DFT results

Mg2ZnO3 [Cmc2_1], zinc interstitial (Zn(i)), in the growth that favours it most / r²SCAN with HSE06 band edges (remark: further charges may be stable) / defect formation energy of the +2 charge state for E_F at the valence band edge -2.44 eV
Ba3SrMg2Si4O14 [Cm], at 600 K / r²SCAN / lattice thermal conductivity κ_L of an individual 100 nm crystallite along the a axis 1.8 W/m·K / lattice contribution to the thermal conductivity along b within one grain of size 100 nm 1.8 W/m·K / κ_L along c in a single 100 nm grain 1.1 W/m·K
Pd6SbTe2 [I4mm], +1% biaxial strain in the (001) plane / GGA-PBEsol / DOS within ~0.2 eV of E_F 0.533 states/eV per atom / E_strain 0.665 meV atom⁻¹ / avg. in-plane stress (+ = tension) 0.903 GPa
BaFe2Co [Cmcm] / r²SCAN / modulus of rigidity (G) 9 GPa / E-modulus 24 GPa